Simulation summary

With r2SCAN, we obtain for MnFeGe (space group P-3m1) (at 600 K) (remark: metallic, and in good metals electrons carry most of the heat; the lattice part leaves out scattering by electrons, so may be too high) a lattice thermal conductivity of 1.9 W m-1 K-1, a lattice thermal conductivity without isotope scattering of 1.9 W m-1 K-1, a lattice thermal conductivity κ_L for 100 nm grains of 1.8 W m-1 K-1, a thermal diffusivity α (lattice only) of 0.62 mm²/s, a C_V of 3.10 MJ/(m³ K) and a heat-capacity-weighted mean anharmonic linewidth relative to frequency (%) of 7.6.

With r2SCAN, we obtain for CaZr(AsO4)2 (space group I-4m2) (at 600 K) a lattice thermal conductivity of 4.4 W m-1 K-1, a lattice thermal conductivity without isotope scattering of 4.5 W m-1 K-1, a lattice thermal conductivity κ_L for 100 nm grains of 3.7 W m-1 K-1, a thermal diffusivity α (lattice only) of 1.5 mm²/s, a C_V of 3.03 MJ/(m³ K) and a heat-capacity-weighted mean anharmonic linewidth relative to frequency (%) of 3.6.